{"compound": "La4In3", "space_group": "R-3", "method": "r2SCAN meta-GGA", "unit-cell volume (hexagonal axes) [Å³]": 1320, "number of formula units Z": 6, "volume per atom [Å³]": 31.43}
{"compound": "SrPb2F6", "space_group": "Immm", "method": "r2SCAN+rVV10", "unit-cell volume [Å³]": 300.3, "number of formula units Z": 2}
{"compound": "potassium germanium bromide (KGeBr3)", "space_group": "Pna21", "method": "r2SCAN+rVV10", "unit-cell volume [Å³]": 642.6, "number of atoms in the cell": 20}
{"compound": "cristobalite-like boron phosphate", "method": "DFT (PBEsol)", "unit-cell volume (Z = 2) [Å³]": 127.8, "volume per atom [Å³]": 10.65}
{"compound": "Zr3CN", "space_group": "Imm2", "method": "HSE06 hybrid DFT", "unit-cell volume [Å³]": 150.3, "number of formula units Z": 2}
{"compound": "Y8P3Te4S", "space_group": "R-3m", "method": "r2SCAN+rVV10", "unit-cell volume (hexagonal axes) [Å³]": 1222, "number of formula units Z": 3}
{"compound": "CaNi3O6", "space_group": "P6322", "method": "r2SCAN+U", "unit-cell volume (20 atoms) [Å³]": 233.0, "volume per atom [Å³]": 11.65}
{"compound": "MnCuAl2", "space_group": "P4/mmm", "method": "revTPSS", "unit-cell volume [Å³]": 51.07, "number of atoms in the cell": 4, "volume per atom [Å³]": 12.77}
{"compound": "MgTaRu2", "space_group": "Fm-3m", "method": "DFT-LDA", "unit-cell volume [Å³]": 231.8, "number of atoms in the cell": 16, "volume per atom [Å³]": 14.49}
{"compound": "Al3GaP4", "space_group": "P-43m", "method": "revPBE", "unit-cell volume (8 atoms) [Å³]": 170.8}
{"compound": "ordered Sn0.5Ge0.5N", "space_group": "Ima2", "method": "MACE-MPA-0 (machine-learned potential)", "unit-cell volume [Å³]": 229.2, "number of atoms in the cell": 16}
{"compound": "cubic tungsten trioxide", "method": "DFT (PBE)", "unit-cell volume [Å³]": 56.38, "number of formula units Z": 1, "volume per atom [Å³]": 14.09}